the RPA on the bulk modulus (on r2SCAN's orbitals) predicts that Hf7ZrC8 (Fm-3m) has a bulk modulus by the RPA of 247 GPa.

r2SCAN+rVV10 predicts that CaY4Bi5 (Immm) has a nearest neighbours (Y–Bi) of 3.12 Å and a nearest neighbours (Ca–Bi) of 3.16 Å.

r2SCAN gives cubic ytterbia a sizes of spin moments (with spin-orbit coupling, Yb) of 0.84 μB and a net spin moment (with spin-orbit coupling) of 0.92 μB per formula unit.

r2SCAN gives tetragonal calcium manganese palladium germanide (Ca<sub>2</sub>MnPd<sub>3</sub>Ge<sub>4</sub>) (P-4m2) a mean Bader charge (Ca) of 1.43 e, a mean Bader charge (Mn) of 0.58 e, a mean Bader charge (Pd) of -0.83 e and a mean Bader charge (Ge) of -0.24 e.

r2SCAN predicts that orthorhombic lanthanum yttrium silver sulfide (La<sub>2</sub>YAgS<sub>5</sub>) (Cmc2<sub>1</sub>) has a distance to the next valence band of 0.43 eV.

r2SCAN gives the (103) surface of HoFe2B2 (I4/mmm) a work function of 3.31 eV.

HSE06 predicts that cubic cesium silver lanthanum bromide (Cs<sub>2</sub>AgLaBr<sub>6</sub>) (Fm-3m) has a calculated band gap of 4.66 eV.

r2SCAN predicts that monoclinic calcium indium germanide (Ca<sub>8</sub>In<sub>2</sub>Ge) (C2/m) has a nearest neighbours (Ca–Ge) of 3.06 Å and a nearest neighbours (Ca–In) of 3.20 Å.